Simulation summary

crystal, symmetry, case, method, remark, result
Ta₄InBi₃O₁₆, P1, hole transport, r2SCAN with spin–orbit coupling, -, thermoelectric power at 900 K and a carrier density of 1e+18 cm⁻³ 739 uV/K; thermoelectric power at 900 K and a carrier density of 1e+19 cm⁻³ 540 uV/K; thermoelectric power at 900 K and a carrier density of 1e+20 cm⁻³ 342 uV/K; thermoelectric power at 900 K and a carrier density of 1e+21 cm⁻³ 138 uV/K
C18H20N2Se2, P-1, -, r2SCAN+rVV10, -, m_h* (8° from b) 0.77 m₀; hole effective mass at 8 degrees from the direction perpendicular to the bc plane 1.7 m₀; effective mass of holes at 3° to the ab-plane normal 10 m₀
MgTi3O4, P-1, -, r2SCAN+U, -, formation enthalpy -2.69 eV per atom
TaB/AlGaN₂ (101̄0), -, -, r²SCAN, -, areal energy density of the interface 2.47 J m⁻²
beta-Ga2O3, C2/m, Li on Ga's site next to Sn on Ga's site, HSE, -, "pairing energy for Fermi level at the host's own trapped hole's level (positive = bound) -0.06 eV; pairing energy for E_F = E_v + E_g/2 (positive = bound) 0.97 eV; pairing energy for n-type limit, E_F = E_c (positive = bound) 0.97 eV; pairing energy for neutral defects (positive = bound) 3.38 eV"
c-BN, -, H–C defect pair (Hᵢ–C_N), HSE, shallow levels aren't counted, maximum stable charge 0 e; lowest charge at which the defect is stable -2 e
Ge₄Sb₂Te₇, R3̄m, -, HSE, -, computed band gap 0.59 eV
C₁₄H₆CaCuN₂O₈, P2₁/c, -, HSE, -, maximum magnitude of the atomic-sphere moment μ(Cu) 0.72 μ_B
Y2AlGe6, C2/m, -, r²SCAN, "metallic, and in good metals electrons carry most of the heat", Pugh's ductility index (B/G) 1.97; v_l 4.85 km/s; transverse wave speed c_T 2.67 km/s; average sound speed v_avg 2.97 km/s; θ_Debye 325 K; minimum phonon thermal conductivity 0.76 W/m·K
GaCoSc₂C, P4/mmm, -, r²SCAN, -, shear modulus 77.3 GPa; elastic modulus 191 GPa; negative ratio of transverse to axial strain 0.24; mass density 5.04 g/cc; bulk modulus −V(∂P/∂V) 120 GPa; universal elastic anisotropy index 0.42
Zr₄Hf₅Sc₂, C2/m, -, r²SCAN, -, unscreened plasma frequency 3.20 eV; rms electron group velocity at E_F 2.49 ×10⁵ m/s; figure of merit ρ_0λ 13.1 ×10⁻¹⁶ Ω m²; lowest plasma frequency ω_p 3.14 eV; highest plasma frequency ω_p in any direction 3.32 eV; best-axis ρλ 12.6 ×10⁻¹⁶ Ω m²
WO3, Pbcn, interstitial O, HSE, further charges may be stable, (+2/0) defect level above the top of the valence band 1.75 eV; (+2/0) defect level below the bottom of the conduction band 1.13 eV; (0/-2) defect level above the top of the valence band 2.49 eV; (0/-2) defect level below the bottom of the conduction band 0.39 eV
BeZnS₂, Pna2₁, -, r²SCAN, signs depend on the cell's orientation, electro-optical coefficient r33 0.87 pm/V; electro-optical coefficient r23 -0.50 pm/V; electro-optical coefficient r42 -0.44 pm/V; electro-optical coefficient r51 -0.39 pm/V; electro-optical coefficient r13 -0.29 pm/V
Lu2UO6, Immm, -, "AMSET without the carriers' screening of phonons (r2SCAN's bands fitted to HSE06's, with spin-orbit coupling)", -, "relative contribution of polar optical phonons to electron scattering in the pure crystal at 900 K 94 %; AMSET peak σS² along the most favourable axis divided by σS² along the least favourable axis at equal n-type doping and 900 K 171.4; (S²σ)_max along the best-performing axis (n-type, T = 900 K, AMSET) 7.7 μW/(cm K²); electrical conductivity at an electron concentration of 10¹⁹ cm⁻³ and 900 K (AMSET) 1 S/cm; μ_n from AMSET at 900 K and 10¹⁹ electrons/cm³ 0.0 cm²/(V s)"
AlAg₂La₂, C2/m, -, r²SCAN, -, d_NN(Ag–Al) 2.65 Å; d_NN(La–Ag) 3.23 Å
Ca₂K₂Si₂O₇, P3̄1m, -, r2SCAN shifted to the HSE06 gap, -, long-wavelength index of refraction 1.65; high-frequency dielectric constant ε_∞ 2.74; refractive index at 589 nm 1.67; long-wavelength birefringence 0.012; birefringence value (Δn) at λ = 589 nm 0.012; Abbe number (ν_d) 65
Li2CrTiO4, Pnma, -, HSE, -, computed band gap 1.82 eV
CrCoLa₂O₆, P2₁/c, 300 K, r2SCAN+U, -, lattice thermal conductivity along the a axis within a single 100 nm grain 3.8 W/m·K; κ_L ∥ b (within one 100 nm grain) 3.9 W/m·K; κ_L along c in a single 100 nm grain 3.4 W/m·K
MnCa₂SbO₆, P1̄, -, r2SCAN+U, -, energy above the ground-state hull 0.0 meV per atom; mass density 5.00 g/cc; heat of formation with spin-orbit effects included -2.539 eV per atom
C₁₅H₁₇F₂NO₂, P2₁, -, r2SCAN+rVV10, -, N 2p orbital occupancy per atom 3.5; band center ε_2p − E_VBM of occupied N states -4.02 eV; F 2p orbital occupancy per atom 5.2; band center ε_2p − E_VBM of occupied F states -6.90 eV
Ag₃Pd₁₂Ge, P4/mmm, -, r²SCAN, -, magnetization M 0.04 μB per atom
Fe₃Si₂O₈, P2₁/c, -, r2SCAN with spin–orbit coupling, -, MCA constant 1.24 MJ/m³; magneto-crystalline anisotropy energy E_MCA 0.37 meV per magnetic atom
Ti₂BiO₅, C2/m, -, r2SCAN+U+rVV10, -, atomic volume 13.0 Å³ per atom
In₄Ag₃MgBa₂, P4̄m2, -, r²SCAN, -, unscreened plasma frequency 4.54 eV; rms electron group velocity at E_F 6.05 ×10⁵ m/s; figure of merit ρ_0λ 15.0 ×10⁻¹⁶ Ω m²; lowest plasma frequency ω_p 3.60 eV; highest plasma frequency ω_p in any direction 4.94 eV; best-axis ρλ 12.3 ×10⁻¹⁶ Ω m²
Co (101̄0)/ZrNCl monolayer contact, -, -, r2SCAN+rVV10 with HSE06 band edges, "this method failed a lab check: a barrier's change between two contacts, against spectra", n-type Schottky barrier 0.137 eV; p-type Schottky barrier 2.744 eV
Sc₃AsO₇, C222₁, -, r²SCAN, -, percent change in lattice parameter a per 1% change in volume 0.50; Δb/b (%) per 1% ΔV/V 0.30; percentage lattice strain Δc/c at 1% volume dilatation 0.21
NbTaCoO₆, P4₂nm, -, r2SCAN+U, -, ΔE to next VB (same spin) 0.00 eV
Cs2SeBr4, I4/mmm, -, r2SCAN+rVV10, -, average Bader volume per Cs atom 38.3 Å³; average Bader volume per Se atom 28.5 Å³; average Bader volume per Br atom 39.4 Å³
Pd₉Hf₂Y, P4/mmm, -, r²SCAN, "metallic, and in good metals electrons carry most of the heat", Pugh's ductility index (B/G) 2.05; v_l 4.87 km/s; transverse wave speed c_T 2.65 km/s; average sound speed v_avg 2.95 km/s; θ_Debye 347 K; minimum phonon thermal conductivity 0.88 W/m·K
PbAl₂Co₂Si, Imma, -, GGA-PBEsol, -, bulk modulus B 116 GPa
TaWRu4, Cmmm, -, r²SCAN, -, electronic DOS in a window of about ±0.2 eV centered on the Fermi energy 0.860 states/eV per atom; G_Hill 86.03 GPa; Young's modulus (Voigt–Reuss–Hill average) 232.6 GPa; Voigt-Reuss-Hill Poisson ratio ν_VRH 0.352; v_L (polycrystal) 5.180 km/s; shear sound speed (polycrystalline) 2.476 km/s
Pt₅Ge, C2/m, -, r²SCAN, "metallic, and in good metals electrons carry most of the heat", Pugh's ductility index (B/G) 4.49; v_l 4.03 km/s; transverse wave speed c_T 1.67 km/s; average sound speed v_avg 1.89 km/s; θ_Debye 226 K; minimum phonon thermal conductivity 0.66 W/m·K